Calculated properties

## chromium disulfide, ultrathin sheet
r2SCAN results
remark: not the ground state
lowest optical phonon at the zone centre (negative if imaginary): 206.1 cm⁻¹

## V4WZr (space group F-43m)
r2SCAN results
lowest optical phonon at the zone centre (negative if imaginary): 148.9 cm⁻¹

## SnCaSr2Te2Se2 (space group P2/m), sheared by +1.2% between the [001] and [010] axes
r2SCAN results
lowest optical phonon at the zone centre (negative if imaginary): -44.14 cm⁻¹
mean electronic relative permittivity: 6.883
long-wavelength refractive index (mean over directions): 2.624

## Cu4Ca4SbAs3 (space group I4mm), P = 10 GPa
PET-OMat-S (machine-learned potential) results
lowest optical phonon at the zone centre (negative if imaginary): 70.20 cm⁻¹

## MgSnSSe, ultrathin sheet
vdW-DF-cx results
lowest optical phonon at the zone centre (negative if imaginary): 32.05 cm⁻¹

## Pt2Ta (space group Immm)
LDA results
lowest optical phonon at the zone centre (negative if imaginary): 110.7 cm⁻¹

## Ag3Mn3O4 (space group R-3m)
r2SCAN results
remark: not the ground state
lowest optical phonon at the zone centre (negative if imaginary): -31.97 cm⁻¹

## silicon(IV) oxide (space group C2)
PBEsol results
lowest optical phonon at the zone centre (negative if imaginary): 34.79 cm⁻¹

## YPdZn2Al (space group Imm2)
MACE-MPA-0 (machine-learned potential) results
lowest optical phonon at the zone centre (negative if imaginary): 81.08 cm⁻¹

## InAg2 (space group Cmcm), -1.5% (001) biaxial strain
PBEsol results
remark: doubtful: the k-mesh, or the interpolation on it, may be too coarse
lowest optical phonon at the zone centre (negative if imaginary): 61.42 cm⁻¹

## RbCs2SbF6 (space group Fm-3m)
HSE12s+SOC results
lowest optical phonon at the zone centre (negative if imaginary): -103.5 cm⁻¹

## vanadium diantimonide (space group I4/mcm), -3% (110) biaxial strain
HSE06 results
lowest optical phonon at the zone centre (negative if imaginary): 128.9 cm⁻¹

## AgCaAsO4 (space group Cmcm)
PBEsol results
lowest optical phonon at the zone centre (negative if imaginary): 37.65 cm⁻¹

## Pb2ZnMgAs4 (space group I-4), +2.4% strain along the [100] axis, no transverse cell relaxation
PBEsol results
lowest optical phonon at the zone centre (negative if imaginary): 45.25 cm⁻¹

## Ag2CdZrO4 (space group I-4)
HSE06 results
lowest optical phonon at the zone centre (negative if imaginary): 40.84 cm⁻¹

## InHgPTe (space group R3m)
PET-MAD-S 1.6 (machine-learned potential) results
lowest optical phonon at the zone centre (negative if imaginary): 31.62 cm⁻¹

## Cu2SrGeSi (space group I4mm)
PET-OMat-S (machine-learned potential) results
lowest optical phonon at the zone centre (negative if imaginary): 70.34 cm⁻¹

## Cs2SI4 (space group I4/mmm)
PBEsol results
lowest optical phonon at the zone centre (negative if imaginary): 14.89 cm⁻¹
mean electronic relative permittivity: 4.113
long-wavelength refractive index (mean over directions): 2.028

## SnCo (space group P21/m), using the AuSn cell parameters
PET-OMat-S (machine-learned potential) results
lowest optical phonon at the zone centre (negative if imaginary): 36.34 cm⁻¹

## AlBN2 (space group R3m)
PET-OMAD-S (machine-learned potential) results
lowest optical phonon at the zone centre (negative if imaginary): 301.1 cm⁻¹

## SnPtO4 (space group I41md)
MACE-MPA-0 (machine-learned potential) results
lowest optical phonon at the zone centre (negative if imaginary): 60.53 cm⁻¹

## Hg2Mg2S3Te (space group Pmmm)
SevenNet-l3i5 (machine-learned potential) results
lowest optical phonon at the zone centre (negative if imaginary): -99.70 cm⁻¹

## C3H9ISn (space group P21/m)
r2SCAN+D3(BJ) results
lowest optical phonon at the zone centre (negative if imaginary): 25.48 cm⁻¹

## HfIrPtAu (space group Pmmm)
vdW-DF3-opt1 results
lowest optical phonon at the zone centre (negative if imaginary): 103.2 cm⁻¹